Calculated properties

Crystal, Symmetry, Theory, Remark, Result
V2Eu2BaO8, R-3m, r²SCAN+U, -, mean spins with what they induce (Eu) 6.99 μB
SnVZr, P4/nmm, r2SCAN, "The state that began with all its spins parallel has lost its moments, and lies 123 meV per spin above this order in r2SCAN, which is far less than parallel spins do in the model. So its spins don't follow the model, and none of these values can be relied on", mean spins with what they induce (V) 1.51 μB